Computed values

[r2SCAN+rVV10] monoclinic sodium terbium scandium telluride (Na3Tb2ScTe6) [C2/m]: occupation n_5d per Tb atom = 1.9, occupation n_3d per Sc atom = 1.6, barycentre of the filled part of the Sc 3d band referenced to the valence band edge Ev = -2.04 eV, occupation n_5s per Te atom = 1.7, barycentre of the filled part of the Te 5s band referenced to the valence band edge Ev = -10.41 eV, occupation n_5p per Te atom = 4.8
[DFT (r2SCAN)] orthorhombic silver indium antimonide (Ag14InSb) [Amm2], Mössbauer hyperfine parameters of 121Sb: chemical isomer shift of antimony with respect to InSb = -2.08 mm/s, Sb quadrupole coupling constant = 1.19 mm/s, electric field gradient Vzz at Sb = -2.71 ×10²¹ V/m², ηQ(Sb) = 0.78
[DFT (r2SCAN)] V7Cr [I4/mmm]: magnetization M = 0.0 μB/atom
[r2SCAN+rVV10] rhombohedral silver zirconium bromide (Ag2ZrBr6) [R-3]: magnetization M = 0.0 μB/atom
[r2SCAN+rVV10] monoclinic ZnTl2Br3Cl [P2_1/m]: nearest-neighbour Zn–Cl distance = 2.26 angstrom, nearest-neighbour Zn–Br distance = 2.38 angstrom, nearest-neighbour Tl–Br distance = 3.22 angstrom, nearest-neighbour Tl–Cl distance = 3.25 angstrom
[DFT (r2SCAN)] monoclinic copper scandium oxide (Cu2ScO4) [C2/c], (110) surface plane, top layer a half layer of Cu, then ScO, from the bulk band edges: conduction band minimum below the vacuum level = 5.7 eV
[hybrid DFT (HSE06)] As33Se26.5Te23.5Si17 glass (remark: a learned potential made the glass): computed bandgap energy with band tails omitted = 1.934 eV
[r2SCAN+rVV10 with HSE06 band edges] tetragonal thorium nitride bromide [P4/nmm], interstitial Th (Th_{i}), in the growth that favours it most: E_form at the VBM (q = -2) = 13.68 eV
[PET-OMAD-S (machine-learned potential)] orthorhombic tin magnesium oxide (Sn2MgO3) [Pmn2_1], +1% biaxial strain in the (001) plane: V/N = 19 Å³ per atom
[r2SCAN+rVV10] orthorhombic tin bismuth antimonide (SnBi3Sb4) [Amm2]: ρ × λ (worst axis) = 55.4 ×10⁻¹⁶ Ω m²
[DFT (r2SCAN)] double perovskite InBa2SbO6: αe = 1.32, electron polaron binding energy = 75 meV, polaron-renormalized electron effective mass = 0.27 m₀, hole–LO-phonon Fröhlich coupling αh = 3.87, h⁺ polaron binding energy = 228 meV, hole polaron effective mass = 5.0 m₀
[DFT (r2SCAN)] W6Cu7 [R-3m], +1% uniaxial strain along [1-100]: average transverse strain = -0.386 %
[DFT (r2SCAN)] orthorhombic yttrium aluminum germanide (Y2Al2Ge) [Cmcm]: compression modulus = 80 GPa
[DFT (r2SCAN)] monoclinic gadolinium phosphide (GdP5) [P2_1/m]: me* (DOS) = 0.75 m₀, conduction band effective density of states Nc at room temperature = 1.6e+19 cm⁻³, separation between the lowest conduction band and the next one of the same spin = 0.72 eV, hole effective mass = 0.80 m₀, hole DOS effective mass = 0.85 m₀, effective density of states in the valence band at room temperature = 2e+19 cm⁻³
[r2SCAN+rVV10] TaIrS4 [Pmn21]: E_exfol = 21.2 meV/Å^2, E_exf = 69 meV atom⁻¹, monolayer E_vac − E_VBM = 6.14 eV, monolayer electron affinity = 5.40 eV
[DFT (r2SCAN)] Cs2Zn3AcF12 [R-3m]: computed band gap in the presence of spin-orbit coupling = 0.00 eV